r2SCAN meta-GGA gives LaNi2Ge [P63/mmc] a unit cell volume of 144.4 Å³ and a number of formula units Z of 2.
r2SCAN meta-GGA predicts that P4Pb3 [P-43m, No. 215] has a cell volume of 193.3 Å³ and a number of formula units Z of 1.